According to r2SCAN+U, the rubidium iron fluoride RbFeF₄ (Pmmn, No. 59) has a Rb 4p electron count per atom (filled states) of 6.0, an occupied Rb 4p band center relative to the valence band maximum of -7.57 eV, a Fe 3d electron count per atom (filled states) of 5.5, an occupied Fe 3d band center relative to the valence band maximum of -5.18 eV, a F 2p electron count per atom (filled states) of 5.7 and an occupied F 2p band center relative to the valence band maximum of -2.25 eV.

At the r2SCAN+rVV10 level, La₅GeTe₄ (I4/m, No. 87) shows a CIE 1976 lightness of 58, an a* value of 1, a b* value of 0.00 and a chroma C* of 1.

At the r2SCAN+U level, Ni₃Sn₂V(PO₄)₆ (R3, No. 146) shows a principal component of the electric field gradient at the vanadium site of -9.33 ×10²¹ V/m², a ηQ(V) of 0.00, a V quadrupolar coupling constant CQ (absolute value) of 11.7 MHz and a highest V NQR frequency of 2.51 MHz.

At the r2SCAN+rVV10 level, the Ca-Ag-Bi compound CaAgBi (Pnma, No. 62) shows a mean net atomic charge of Ca from Bader analysis of 1.39 e, a mean net atomic charge of Ag from Bader analysis of -0.28 e and a mean net atomic charge of Bi from Bader analysis of -1.11 e.

At the r2SCAN+D4 level, BaSrB2S5 (P1) (remark: doubtful: it includes the strain energy of another functional's geometry) shows a heat of formation of -1.42 eV atom⁻¹.

According to r2SCAN+SOC, Hg₂SiSe₄ (I-4, No. 82) has a spin splitting of the valence band of 100 meV, a conduction-band spin splitting of 0.00 meV and a linear spin-splitting coefficient of the conduction band of 0.11 eV Å.

At the r²SCAN level, the La-Ru-Cu compound La₂RuCu₂ (Cmcm, No. 63) shows a heat of formation of -0.18 eV atom⁻¹.

At the r²SCAN level, the Y-Hf-Sn compound YHf₂Sn (Cmcm, No. 63) shows a DOS at EF with SOC of 0.53 per eV per atom.